a-As₆Ge₁₀In₂₀Se₆₄
functional: r2SCAN+rVV10
remark: a learned potential made the glass
vibrational entropy at 300 K: 4.98 k_B per atom
zero-point energy: 25.5 meV/atom

PtAuZn₂ [P4/mmm, no. 123]
functional: DFT (r2SCAN)
energy above hull: 15 meV/atom
cohesive energy: 3.43 eV/atom
states at Fermi level: 0.30 per eV per atom
unenhanced Sommerfeld coefficient: 2.80 mJ/(mol K²)
density: 14.54 g/cm³
formation energy with spin-orbit coupling: -0.405 eV/atom

ordered CaMg₀.₅Zn₁.₅Ge₂ [P4̄m2, no. 115]
functional: DFT (r2SCAN)
energy above hull: 28 meV/atom
cohesive energy: 2.99 eV/atom
states at Fermi level: 0.20 per eV per atom
unenhanced Sommerfeld coefficient: 2.40 mJ/(mol K²)
density: 4.95 g/cm³

MnTiO3 [Cmcm]
functional: r2SCAN+U
vibrational entropy (50 K): 7.0 J/(mol K)
vibrational entropy (100 K): 26.0 J/(mol K)
vibrational entropy (200 K): 66.5 J/(mol K)
vibrational entropy (298 K): 100.5 J/(mol K)
vibrational entropy (600 K): 175.0 J/(mol K)
vibrational entropy (1000 K): 235.5 J/(mol K)
experiment: MnTiO3 (R-3): standard entropy 105.9 J/(mol K) (298 K)